DFT results

Within DFT (r2SCAN), Cs1 F5 Pd2 [Imma, no. 74] is found to have a 50 K vibrational entropy of 38.4 J/(mol K), a 100 K vibrational entropy of 94.4 J/(mol K), a 200 K vibrational entropy of 185.6 J/(mol K), a 298 K vibrational entropy of 252.0 J/(mol K), a 600 K vibrational entropy of 381.6 J/(mol K) and a 1000 K vibrational entropy of 481.6 J/(mol K).

As1 La1 O3 [P2_1/m, no. 11] was studied in DFT (r2SCAN), where its 50 K vibrational entropy equals 10.5 J/(mol K), its 100 K vibrational entropy equals 35.5 J/(mol K), its 200 K vibrational entropy equals 82.0 J/(mol K), its 298 K vibrational entropy equals 119.0 J/(mol K), its 600 K vibrational entropy equals 195.5 J/(mol K) and its 1000 K vibrational entropy equals 256.5 J/(mol K).